Computed values

1. barium calcium telluride (BaCa₅Te₆) [C2/m], H interstitial: DD-RSH-CAM transition level above valence band (+1/-1) 1.36 eV, transition level below conduction band (+1/-1) 1.32 eV
2. scandium tungsten zinc carbide (Sc₂W₄Zn₃C₃) [C2/c]: r²SCAN states at the Fermi level per eV per atom of its element (Sc 3d) 0.64, states at the Fermi level per eV per atom of its element (W 5d) 0.69, states at the Fermi level per eV per atom of its element (Zn 3d) 0.017, states at the Fermi level per eV per atom of its element (C 2p) 0.10
3. Zn₈TeSe₇ [F-43m], Se interstitial: r²SCAN with HSE06 band edges emission width at 300 K (electron capture at charge +1) 0.28 eV
4. Zn₃TeSe₂O₄ [P2₁]: r²SCAN+rVV10 formation energy -1.07 eV/atom
5. C₄H₁₄N₁₂O₂ [P2₁/c]: r²SCAN+rVV10 hole mass (along a) 3.0 m_e, hole mass (along b) 16 m_e
6. BiAg₂SbSe₄ [Imma], vacancy on the Bi sublattice, in the growth that favours it most: r²SCAN with HSE06 band edges formation energy with Fermi level at valence band top (charge 0) 0.46 eV, formation energy with Fermi level at valence band top (charge -1) 0.46 eV, formation energy with Fermi level at valence band top (charge -2) 0.46 eV, formation energy with Fermi level at valence band top (charge -3) 0.47 eV
7. rubidium palladium fluoride (Rb₂PdF₆) [Fm-3m], Rb interstitial: r²SCAN with HSE06 band edges (remark: further charges may be stable) transition level above valence band (+1/0) 2.48 eV, transition level below conduction band (+1/0) 2.13 eV
8. CaGeN₂ [I-42d]: r²SCAN density 4.45 g/cm³, energy above competing phases 7 meV/atom, cohesive energy 4.68 eV/atom